(H3O)I [R3m] by HSE06 → theoretical direct gap Eg^dir 4.90 eV
MnSeTe, free-standing 2D crystal, 180°-twisted bilayer, Se-on-Se stacking by PBEsol → net magnetization 0.99 μB per atom